{"compound": "EuGeLi₂S₄", "space_group": "I4̄2m", "method": "RPBE", "total spin moment per formula unit [μB]": 7.00}
{"compound": "Ag2Ni5", "space_group": "I4/mmm", "method": "PBEsol", "remark": "another spin order may be lower", "total spin moment per formula unit [μB]": 2.63}
{"compound": "As₂Bi₄Se₃", "space_group": "P3̄m1", "method": "HSE06+D3", "total spin moment per formula unit [μB]": 0.00}
{"compound": "Cl₈CoLi₆ Suzuki phase", "method": "PBEsol", "remark": "other calculations of this phase find no net moment", "total spin moment per formula unit [μB]": 3.0}
{"compound": "NbWO2Cl4", "space_group": "P-1", "method": "r2SCAN+rVV10", "total spin moment per formula unit [μB]": 0.00}
{"compound": "FeTl₃", "space_group": "P4₂/mnm", "method": "HSE06", "remark": "another spin order may be lower", "total spin moment per formula unit [μB]": 2.97}
{"compound": "CuBe2GaSe4", "space_group": "I-42m", "method": "r2SCAN", "total spin moment per formula unit [μB]": 0.00}
{"compound": "AlKO₄Ti", "space_group": "P6₃", "method": "r2SCAN", "total spin moment per formula unit [μB]": 0.00}
{"compound": "Np₂Pt₂Sn", "space_group": "P4/mbm", "method": "r2SCAN", "remark": "another spin order may be lower", "total spin moment per formula unit [μB]": 7.44}
{"compound": "AcMgSi", "space_group": "P4/nmm", "method": "r2SCAN", "total spin moment per formula unit [μB]": 0.8}
{"compound": "AsIr₅Sc", "space_group": "P4/mmm", "method": "r2SCAN", "total spin moment per formula unit [μB]": 0.00}
{"compound": "AuBi₃Gd₄", "space_group": "Pm3̄m", "method": "r2SCAN", "total spin moment per formula unit [μB]": 30.0}
{"compound": "Al₂Co₅V", "space_group": "R3̄m", "method": "PBEsol", "remark": "doubtful: a reported test of magnetic order or of stability may not show what is said of it; another spin order may be lower", "total spin moment per formula unit [μB]": 5.11}
{"compound": "KFe2Se3", "space_group": "Cmcm", "method": "PBEsol", "remark": "other calculations of this phase find no net moment", "total spin moment per formula unit [μB]": 5.63}
{"compound": "Bi₄FeMn₃O₁₂", "space_group": "R3", "method": "r2SCAN", "remark": "another spin order may be lower", "total spin moment per formula unit [μB]": 7.0}
{"compound": "F₃Li₂Rb", "space_group": "I4/mmm", "method": "r2SCAN", "total spin moment per formula unit [μB]": 0.00}
{"compound": "Au₃Ni₈Pd", "space_group": "P6̄m2", "method": "r2SCAN", "remark": "doubtful: two programs disagree under PBEsol; another spin order may be lower", "total spin moment per formula unit [μB]": 6.09}
{"compound": "O₅V₂Zr", "space_group": "Cc", "method": "r2SCAN+U", "total spin moment per formula unit [μB]": 0.00}
{"compound": "Mo2NiIr", "space_group": "Pmm2", "method": "r2SCAN", "total spin moment per formula unit [μB]": 0.1}
{"compound": "Ag2CuSbO4", "space_group": "P2/c", "method": "r2SCAN+rVV10", "total spin moment per formula unit [μB]": 0.00}
{"compound": "Rb4PuF10", "space_group": "P4/m", "method": "r2SCAN", "total spin moment per formula unit [μB]": 2.00}
{"compound": "CdHg₂O₆Se", "space_group": "P1̄", "method": "r2SCAN", "total spin moment per formula unit [μB]": 0.00}
{"compound": "ReSe₄Ti", "space_group": "P6̄m2", "method": "PBE+D3(BJ)", "remark": "another spin order may be lower", "total spin moment per formula unit [μB]": 0.54}
{"compound": "Mn₃Pb", "space_group": "Cmcm", "method": "PBEsol", "total spin moment per formula unit [μB]": 4.92}
{"compound": "CdFe₂O₆Si", "space_group": "P1̄", "method": "PBE", "total spin moment per formula unit [μB]": 0.00}
{"compound": "Ba₈Mo₈O₂₃", "space_group": "I4/mmm", "method": "r2SCAN", "total spin moment per formula unit [μB]": 0.67}
{"compound": "RbHf2(PO4)3", "space_group": "R-3c", "method": "r2SCAN", "total spin moment per formula unit [μB]": 0.00}
{"compound": "MoIn31P32", "space_group": "P-43m", "method": "r2SCAN+rVV10", "remark": "the magnetic order is undecided", "total spin moment per formula unit [μB]": 1.00}
{"compound": "CuVSb2S6", "space_group": "P1", "method": "r2SCAN+rVV10", "total spin moment per formula unit [μB]": 0.00}
{"compound": "alpha-zinc orthovanadate", "method": "r2SCAN", "total spin moment per formula unit [μB]": 0.00}
{"compound": "C18H19I2FeN6O3S2", "space_group": "Cc", "method": "optPBE-vdW", "remark": "another spin order may be lower", "total spin moment per formula unit [μB]": 1.00}
{"compound": "Bi₂EuK₃S₆", "space_group": "C2/m", "method": "HSE06", "remark": "another spin order may be lower", "total spin moment per formula unit [μB]": 6.0}